{"formula": "TiNb2Ga2", "case": "film with its surfaces parallel to the (100) planes, ≈14-Å-thick layer with the outermost Ga substituted by Ge, indices in the ordered crystal's lattice basis", "xc": "DFT-PBEsol", "net spin moment [Bohr magnetons per atom]": 0.14}
{"formula": "tetragonal Mn4Ru2Al3Ga3", "sg": "#139", "xc": "DFT-HSE06", "remark": "doubtful: it relaxed to a cell whose proportions differ from the given one's by over 8%", "net spin moment [Bohr magnetons per atom]": 1.29}
{"formula": "TlAgMn2Br8", "sg": "P-3", "xc": "r2SCAN+U+rVV10", "net spin moment [Bohr magnetons per atom]": 0.67}
{"formula": "trigonal Cs3(TeO3)Cl", "sg": "#156", "xc": "r2SCANh", "net spin moment [Bohr magnetons per atom]": 0.00}
{"formula": "HfMnGe", "sg": "P4/nmm", "xc": "DFT-r2SCAN", "net spin moment [Bohr magnetons per atom]": 1.07}
{"formula": "orthorhombic BaCu3F9", "sg": "#38", "xc": "DFT-r2SCAN", "net spin moment [Bohr magnetons per atom]": 0.00}
{"formula": "monoclinic MgV4O8", "sg": "#5", "xc": "r2SCAN+U", "net spin moment [Bohr magnetons per atom]": 0.00}
{"formula": "rhombohedral Tl4Ce3YS8", "sg": "#166", "xc": "r2SCAN+rVV10", "net spin moment [Bohr magnetons per atom]": 0.19}
{"formula": "Cr4AlC2P", "sg": "P-6m2", "xc": "DFT-r2SCAN", "net spin moment [Bohr magnetons per atom]": 0.00}
{"formula": "monoclinic Fe2Pd2Ni5", "sg": "#12", "case": "+1.5% (010) biaxial strain", "xc": "DFT-PBEsol", "net spin moment [Bohr magnetons per atom]": 1.06}
{"formula": "orthorhombic Cu3TaTe4", "sg": "#42", "xc": "DFT-r2SCAN", "net spin moment [Bohr magnetons per atom]": 0.00}
{"formula": "tetragonal FePt3Zn2", "sg": "#123", "xc": "DFT-HSE06", "net spin moment [Bohr magnetons per atom]": 0.68}
{"formula": "rhombohedral Sn5Se6", "sg": "#166", "xc": "optB86b-vdW", "net spin moment [Bohr magnetons per atom]": 0.00}
{"formula": "tetragonal Tl2CdSiTe4", "sg": "#121", "xc": "DFT-r2SCAN", "net spin moment [Bohr magnetons per atom]": 0.00}
{"formula": "CrPt4", "sg": "P-1", "case": "-3.6% biaxial strain in the (100) plane", "xc": "PBEsol+SOC", "net spin moment [Bohr magnetons per atom]": 0.00}
{"formula": "CuAu-I-type MnPd", "xc": "DFT-PBEsol", "remark": "not the ground state", "net spin moment [Bohr magnetons per atom]": 2.20}
{"formula": "Y2NbS5", "sg": "P-3", "xc": "r2SCAN+rVV10", "net spin moment [Bohr magnetons per atom]": 0.02}
{"formula": "monoclinic SrPd2F8", "sg": "#12", "xc": "DFT-r2SCAN", "net spin moment [Bohr magnetons per atom]": 0.00}
{"formula": "cubic NF3", "sg": "#196", "xc": "r2SCAN+rVV10", "net spin moment [Bohr magnetons per atom]": 0.00}
{"formula": "tetragonal LiBaPd", "sg": "#129", "xc": "DFT-r2SCAN", "net spin moment [Bohr magnetons per atom]": 0.00}
{"formula": "double perovskite K2LiInF6", "xc": "DFT-r2SCAN", "net spin moment [Bohr magnetons per atom]": 0.00}
{"formula": "KCrAs2O7", "sg": "P-1", "xc": "r2SCAN+U", "net spin moment [Bohr magnetons per atom]": 0.00}
{"formula": "monoclinic ZnNiTe3O8", "sg": "#5", "xc": "r2SCAN+U", "net spin moment [Bohr magnetons per atom]": 0.00}
{"formula": "orthorhombic NaCuO2", "sg": "#59", "xc": "r2SCAN+U", "net spin moment [Bohr magnetons per atom]": 0.00}